crystal  space group  case  functional  energy of defect formation with the Fermi level at the gap centre [eV]
KCuZrSe3  Cmcm  Cu(K) defect, at the allowed chemical potentials that minimize its formation energy  r²SCAN with HSE06 band edges  0.51